First-principles data

| compound | symmetry | case | theory | remark | result |
|---|---|---|---|---|---|
| layered antiperovskite Li₇O₂Br₃ | - | - | DFT (r2SCAN) | - | E above hull 23 meV atom⁻¹; energy of cohesion 3.57 eV per atom; ρ_calc 3.18 g/cm^3 |
| In(101)/N-ended ε-TaN-type TaN(11−21) interface | - | - | r2SCAN+rVV10 | - | interface separation energy 1.42 J m⁻²; interfacial work of adhesion (bounded above by 2γ of the metal) 1.03 J m⁻²; wetting angle 0 degrees; interfacial distance 1.88 Å |
| a-Zr₀.₄Al₀.₃₄Hf₀.₂₆O₁.₈₃ | - | - | r2SCAN with HSE06's shift | a learned potential made the glass | theoretical E_Tauc 5.368 eV; refractive index n at λ = 633 nm 2.014 |
| YAl₂N₃ | Amm2 | - | hybrid DFT (HSE06) | - | ρ_calc 4.145 g/cm^3; average distance from each atom to its closest neighbor 1.993 Å; a 4.523 Å; unit-cell parameter b 3.469 Å; lattice constant c 18.88 Å; mean bond length between the Y site and its 5 nearest neighbours 2.196 Å |
| Ga2Te3 | Imm2 | - | CAM-B3LYP | doubtful | theoretical lowest direct bandgap 3.626 eV |
| Fe6CoGe | R-3m | - | DFT (r2SCAN) | - | average volume per atom 11.8 Å³ per atom |
| TiSn₇O₁₆ | Immm | free carriers (electrons) | HSE06 with spin–orbit coupling | - | peak relaxation-time-normalized power factor at 300 K 2.2 ×10¹⁰ W/(m K² s); peak relaxation-time-normalized power factor at 600 K 7.2 ×10¹⁰ W/(m K² s); peak relaxation-time-normalized power factor at 900 K 13 ×10¹⁰ W/(m K² s) |
| AgAu2 | Immm | - | DFT (r2SCAN) | - | g(EF) 0.25 per eV per atom |
| Fe₄NiRh | C2/m | - | DFT (r2SCAN) | - | mean Bader charge on iron atoms 0.27 e; mean Bader charge on nickel atoms -0.32 e; mean Bader charge on rhodium atoms -0.75 e |
| stannite copper cadmium germanium selenide | - | - | r2SCAN with spin–orbit coupling | The undoped crystal's own electrons and holes change the coefficient by 10 μV/K or more up to 10¹⁹ per cm³ at 300 K, up to 10¹⁹ at 600 K and up to 10²⁰ at 900 K, and the second set's often at heavier doping and lower temperature too. Those values, of which some even have their sign reversed, hang on the gap, and on giving electrons and holes the same relaxation time. r2SCAN usually makes a gap too narrow. HSE06 gives these bands a gap of 0.82 eV | intrinsic Seebeck coefficient along the a axis at 300 K -150 uV/K; intrinsic Seebeck coefficient along the a axis at 600 K -88 uV/K; intrinsic Seebeck coefficient along the a axis at 900 K -70 uV/K; intrinsic c-axis thermopower at 300 K -160 uV/K; intrinsic c-axis thermopower at 600 K -101 uV/K; intrinsic c-axis thermopower at 900 K -83 uV/K |
| ScTiIr₂ | Cmmm | - | MACE-MPA-0 (machine-learned potential) | doubtful: it relaxed to a cell whose proportions differ from the given one's by over 8% | bulk modulus B 186 GPa |
| ordered Na₁.₅Li₀.₅TiO₃ | C2/m | - | DFT (r2SCAN) | - | E above hull 0.0 meV atom⁻¹; energy of cohesion 5.32 eV per atom; ρ_calc 3.58 g/cm^3 |